Q: What does SevenNet-l3i5 (machine-learned potential) give for yttrium oxide (R-3c)?
A: The conventional cell volume (hexagonal axes, Z = 6) is 448.9 Å³.

Task: estimate the r2SCAN meta-GGA result for TiCl2F (Immm).
Answer: volume of the unit cell 169.4 Å³, number of atoms in the cell 8 and volume per atom 21.18 Å³

Q: What does r2SCAN meta-GGA give for Na2PS3 (C2/m)?
A: The cell volume V is 544.3 Å³ and the number of formula units Z is 4.

Q: What does r2SCAN meta-GGA give for BiIn2GaO6 (R3)?
A: The unit cell volume (hexagonal axes) is 376.6 Å³ and the number of atoms in the cell is 30.

Task: estimate the r2SCAN+rVV10 result for In2GeSe5 (C222_1).
Answer: cell volume V (32 atoms) 905.3 Å³

Q: What does r2SCAN-L give for Ta4Ge3Sn (Pm)?
A: The conventional cell volume (8 atoms) is 154.3 Å³.

Q: What does vdW-DF-cx give for hexagonal close-packed strontium?
A: The volume of the unit cell is 96.04 Å³ and the number of atoms in the cell is 2.

Q: What does BEEF-vdW give for Ca2CuO3 (Immm)?
A: The unit cell volume (Z = 2) is 156.8 Å³.